First-principles data

CoRuAlSi (Pmmm) by r2SCAN meta-GGA -> states at the Fermi level 0.22 per eV per atom
Ba4SrF10 (#87) by r2SCAN meta-GGA -> quadrupole coupling size (Sr) 0.552 MHz, highest NQR line (Sr) 0.092 MHz
ZrAl2Ge (#139) by OFR2 -> net magnetic moment 0.0 μB/atom
Ce3NdPm2N6 (#12) by r2SCAN meta-GGA -> mean Bader basin volume (Ce) 17.7 Å³, mean Bader basin volume (Nd) 17.9 Å³, mean Bader basin volume (Pm) 17.4 Å³, mean Bader basin volume (N) 15.3 Å³
Ar(111) (Fm-3m)/Si3N4(0001) (P63/m) interface by r²SCAN+rVV10 with HSE06 band edges -> valence offset (film less substrate) -4.26 eV, conduction offset (film less substrate) 0.358 eV
Hf3IrCu2Al3 (#189) by r2SCAN meta-GGA -> reflectance (450 nm) 45 %, reflectance (550 nm) 51 %, reflectance (633 nm) 49 %, reflectance (650 nm) 49 %
Tl3S5 (#2) by r²SCAN+rVV10 -> energy above hull 44 meV/atom, cohesive energy 3.02 eV/atom, density 6.09 g/cm³, formation energy with spin-orbit coupling -0.155 eV/atom
AgGaSn2 (#123) by HSEsol -> lowest optical phonon at the zone centre (negative if imaginary) 36.87 cm⁻¹
Fe2B(001) (I4/mcm) grown on PaN(100) (Fm-3m) by r²SCAN+rVV10 -> work of separation 5.06 J/m², shortest distance across 1.52 Å, contact potential 2.65 eV
K5BrI4 (#139) by DFT (PBEsol) -> bulk modulus 13 GPa
Hf3MoRu2 (#123) by r2SCAN meta-GGA -> states at Fermi level with spin-orbit coupling 0.64 per eV per atom
LaMnGaO5 (Pbam) by r²SCAN+U shifted to the HSE06 gap -> refractive index at long wavelengths 2.18, electronic permittivity 4.76, refractive index at 589 nm 2.27, birefringence at long wavelengths 0.139, birefringence at 589 nm 0.175, Abbe number 17
V2Fe3Rh3 (#47) by r2SCAN meta-GGA -> net magnetic moment 0.8 μB/atom
Zr2TiNiPd3As4 (Pm) by r2SCAN meta-GGA -> states at the Fermi level 0.19 per eV per atom
MgZrPtGa (#216) by r2SCAN meta-GGA -> plasma frequency 5.13 eV, rms Fermi velocity 7.17 ×10⁵ m/s, resistivity times mean free path 13.6 ×10⁻¹⁶ Ω m²
Cs2SrUSe4 (#10) by r²SCAN+rVV10 -> calculated least direct gap 0.83 eV, calculated band gap with spin-orbit coupling 0.60 eV
Sr4MgZn2 (#166) by r2SCAN meta-GGA -> mean Bader basin volume (Sr) 27.0 Å³, mean Bader basin volume (Mg) 37.1 Å³, mean Bader basin volume (Zn) 52.0 Å³
SrYCoO4 (#107) by r²SCAN+U (remark: signs depend on the cell's orientation) -> piezoelectric stress coefficient (e15) 0.59 C/m², piezoelectric stress coefficient (e31) 0.31 C/m², piezoelectric stress coefficient (e33) -0.61 C/m²
Sr2FeWO6 (P-1) by r²SCAN+U -> hole mass (at 3° from [1−1−1]) 16 m_e, hole mass (at 2° from a) 25 m_e
SnSiTe3 (P21/c), temperature: 300 by Boltzmann equation in r²SCAN+rVV10 -> mean lattice thermal conductivity in r2SCAN at 300 K 0.407 W/(m K), lattice thermal conductivity in its worst direction at 300 K by the Boltzmann equation in r2SCAN 0.27 W/(m K), ratio of the best direction's lattice thermal conductivity to the worst's at 300 K by the Boltzmann equation in r2SCAN 2.35, mean width of the phonons, as a share of their frequency, in r2SCAN at 300 K 2.9 %, share of the lattice thermal conductivity that is tunnelling between modes at 300 K by the Boltzmann equation in r2SCAN 18.69 %
Tm3U2O10 (#12) by r²SCAN+U -> net moment without 4f moments 1 μB per formula unit, magnetisation without 4f moments 0.064 T
La2Cu3Zn2 (#63) by r2SCAN meta-GGA -> permittivity at 633 nm (ε1) -8.9, permittivity at 633 nm (ε2) 16
Lu2Ti4O11 (#15), Lu-on-Ti antisite (Lu_Ti), site 8f at 0.03 0.48 0.4, in the growth that favours it most by r²SCAN with HSE06 band edges (remark: further charges may be stable) -> formation energy with Fermi level at valence band top (charge +1) 2.63 eV, formation energy with Fermi level at valence band top (charge 0) 2.59 eV, formation energy with Fermi level at valence band top (charge -1) 3.57 eV
BaPtBi3 (#31) by r²SCAN+rVV10 -> colour CIELAB (L*) 76, colour CIELAB (a*) 1, colour CIELAB (b*) 0.00, colour CIELAB (C*) 1